PBEsol run on SrLaFeTiO6 (F-43m) (remark: doubtful) finished: conventional cell volume (40 atoms) = 445.7 Å³
MACE-MPA-0 (machine-learned potential) run on SnSi3 (P3m1, #156) finished: unit cell volume = 95.82 Å³, number of formula units Z = 1